[r²SCAN+rVV10] tetragonal cesium uranate (No. 139): unit-cell volume = 283.4 Å³, number of atoms in the cell = 14